Computed values

crystal  symmetry  functional  result
Cu5Pt  P4/mmm, no. 123  DFT-PBEsol  conventional cell volume 71.79 Å³; number of atoms in the cell 6
SnHg2SiP4  I-4, no. 82  DFT-r2SCAN  unit-cell volume (16 atoms) 371.8 Å³; volume per atom 23.24 Å³
Hg3CdSeSTe2  Cm, no. 8  DFT-PBE  volume of the conventional unit cell 520.8 Å³; number of formula units Z 2
Al2W2SO7  Imm2, no. 44  AM05  unit-cell volume 266.4 Å³; number of formula units Z 2; volume per atom 11.10 Å³
L10 PtCo  P4/mmm, no. 123  optB88-vdW  unit cell volume (Z = 1) 26.98 Å³; volume per atom 13.49 Å³
WSO2  Cmmm, no. 65  r2SCAN+SOC  unit cell volume 437.7 Å³; number of atoms in the cell 24
MgCu2SiS4  I-42m  DFT (LDA)  volume of the unit cell 287.1 Å³; number of formula units Z 2
Al3NaCs2F12  R-3m, no. 166  DFT-r2SCAN  unit cell volume (hexagonal axes) 779.2 Å³; number of formula units Z 3; volume per atom 14.43 Å³
CuPd4Ni  P4/mmm, no. 123  DFT-r2SCAN  unit-cell volume (6 atoms) 82.32 Å³; volume per atom 13.72 Å³
WTi2  I4/mmm  DFT-PBEsol  unit-cell volume (Z = 2) 96.14 Å³
In2ZnMg3  Ibam, no. 72  DFT-r2SCAN  unit-cell volume 533.8 Å³; number of atoms in the cell 24
VSc2PO8  I-4m2, no. 119  DFT-r2SCAN  cell volume (24 atoms) 268.4 Å³
PbTiO3  I4/mcm  SevenNet-0 (machine-learned potential)  volume of the conventional unit cell 250.4 Å³; number of formula units Z 4
Al5P2As3  I-4m2  DFT-r2SCAN  conventional cell volume (20 atoms) 437.6 Å³
Hf2LaKO6  Amm2, no. 38  SevenNet-0 (machine-learned potential)  volume of the unit cell (20 atoms) 282.2 Å³; volume per atom 14.11 Å³
Al2SeS  P63mc  PBE+D3(BJ)  volume of the conventional unit cell (8 atoms) 183.6 Å³
TiLa2TeS4  Pnma, no. 62  r2SCAN+rVV10  unit cell volume 779.5 Å³; number of formula units Z 4
Co7Pt3Fe2  C2/m, no. 12  EAM (force field)  unit cell volume (24 atoms) 284.5 Å³; volume per atom 11.86 Å³
Hf2CoO5  Cmcm, no. 63  DFT-PBE  volume of the unit cell 434.6 Å³; number of atoms in the cell 32
B1 CrC  -  DFT (LDA)  volume of the conventional unit cell (8 atoms) 63.91 Å³; volume per atom 7.989 Å³
Cu2Ni3Co  P3m1, no. 156  PET-OMat-S (machine-learned potential)  unit-cell volume (6 atoms) 66.41 Å³; volume per atom 11.07 Å³
FrGaO2  I-42d  DFT-r2SCAN  unit cell volume 296.3 Å³; number of atoms in the cell 16
Ga2TeSe  Cm, no. 8  MACE-MPA-0+D3(BJ) (machine-learned potential)  unit cell volume 645.9 Å³; number of atoms in the cell 24
FeF3  P-31c, no. 163  r2SCAN+U  cell volume V (16 atoms) 192.0 Å³; volume per atom 12.00 Å³
CaSeO4  F-43m  revPBE+D3(BJ)  conventional cell volume 421.6 Å³; number of formula units Z 4
La9Ni2Sb8  P31m  DFT-r2SCAN  volume of the conventional unit cell 625.1 Å³; number of atoms in the cell 19
Cd3Mg2Se5  R-3m, no. 166  optB88-vdW  volume of the unit cell (hexagonal axes, 30 atoms) 689.8 Å³
RbLaO2  R-3m  DFT-PBEsol  volume of the conventional unit cell (hexagonal axes, 12 atoms) 231.5 Å³
Nb2O5  P2/m  SevenNet-l3i5 (machine-learned potential)  unit-cell volume (Z = 1) 101.1 Å³
BiAgO2  C2/m, no. 12  PBEsol0  unit cell volume 288.5 Å³; number of formula units Z 4
InYN2  Pmn21, no. 31  DFT-PBEsol  unit cell volume 132.6 Å³; number of atoms in the cell 8
InAl2B2N5  Imm2  SOGGA11  cell volume V 181.8 Å³; number of formula units Z 2; volume per atom 9.088 Å³